Compound & Symmetry & Case & Functional & Remark & Result \\
\hline
MoCo$_4$Al$_5$ & No. 123 & (001)-plane biaxial strain: -1.2% & r²SCAN & - & electronic density of states near the Fermi level (within about 0.2 eV) 0.533 states/eV per atom; elastic strain energy 1.682 meV/atom; mean in-plane stress (negative in compression) -1.372 GPa \\
Rb$_2$ThO$_3$ & No. 12 & - & r²SCAN shifted to the HSE06 gap & - & refractive index at 589 nm normal to the ab plane 1.80; real part of the refractive index for E ∥ b at 589 nm 1.84; RI at 589 nm (along a) 1.85 \\
TlIn2PuI6 & R3 & - & r²SCAN+U & - & magnitude of the Pu spin magnetic moment with spin-orbit coupling 4.76 Bohr magnetons; net spin moment with SOC 4.86 μB per formula unit \\
PaRhSbH & No. 156 & - & r²SCAN shifted to the HSE06 gap & - & n(0) 5.37; ε$_∞$ 28.8; n(589 nm) 4.32; birefringence in the long-wavelength limit 0.421; birefringence (λ = 589 nm) 1.071; photon energy at which the direct absorption coefficient reaches 1 μm⁻¹ 0.82 eV \\
As$_2$Te$_2$O$_9$ & No. 9 & - & r²SCAN & - & second-order elastic constant C$_{44}$ 36.3 GPa; second-order elastic constant C$_{55}$ 36.6 GPa; second-order elastic constant C$_{66}$ 35.9 GPa; second-order elastic constant C$_{15}$ -16.0 GPa; second-order elastic constant C$_{25}$ -3.5 GPa; second-order elastic constant C$_{35}$ -2.9 GPa \\
Sr4TiSnO8 & C2/m & - & GGA-PBEsol & - & elastic-constant Debye temperature T$_D$ 480.0 K \\
Ta$_3$Ag & No. 223 & - & HSE06 & - & calculated E$_g$ 0.00 eV \\
Sr$_8$P$_2$N$_3$ & No. 12 & - & r²SCAN+rVV10 & - & number of interstitial electrons per formula unit 0.29 \\
Y$_2$Pt$_2$Sn & No. 127 & - & r²SCAN & - & average volume per atom 21.9 Å³ per atom \\
Zn$_2$GeSiN$_4$ & No. 4 & Al-for-Ge substitution & HSE06 & further charges may be stable & transition level ε(−/0) measured from the VBM 0.45 eV; transition level ε(−/0) measured down from the CBM 3.71 eV \\
GaP(111)A/ε-GaSe(0001) interface, fit 2 & - & - & r²SCAN+rVV10 with HSE06 band edges & - & valence band step from the substrate to the film 1.06 eV; conduction band step from the substrate to the film 1.49 eV \\
Zr$_3$Ti$_3$Si$_2$P & No. 189 & - & r²SCAN+SOC & - & electronic density of states near the Fermi level (within about 0.2 eV) 0.352 states/eV per atom \\